First-principles data

When MgNiP2O7 (#1) is calculated with r²SCAN+U, the volume of the conventional unit cell is 588.5 Å³, the number of formula units Z is 5 and the volume per atom is 10.70 Å³.